We ran PET-OMAD-S+D3(BJ) (machine-learned potential) on HgTe (mercury telluride) (F-43m, #216) and found that its unit cell volume is 266.8 Å³, its number of formula units Z is 4 and its volume per atom is 33.36 Å³.